r2SCAN, harmonic gives IrSi3As3 (Cm) a ratio of the frequencies just above and just below the lowest phonon gap in r2SCAN (1 for a gapless spectrum) of 1.42, a zero-point vibrational energy (ZPVE) from the r2SCAN meta-GGA of 48.1 meV per atom and a r2SCAN phonon entropy Sph(298 K) of 172.2 J/(mol K).
PBEsol+DMFT gives the molybdenum tantalum sulfide MoTaS₄ (P-6m2, no. 187) (-1.5% axial strain along [0001] at fixed cross-section) a Sommerfeld coefficient γ of 5.916 mJ/(mol K²).
r2SCAN meta-GGA predicts that amorphous Zr₇₀Si₁₆Ta₁₄ alloy (remark: a learned potential made the glass) has a vibrational entropy S_vib at room temperature of 4.35 k_B per atom and a zero-point energy of 29.3 meV per atom.
PBEsol+DMFT predicts that the ruthenium chromium phosphide RuCrP₂ (Pmc2₁, no. 26) has a Sommerfeld coefficient γ of 9.408 mJ/(mol K²).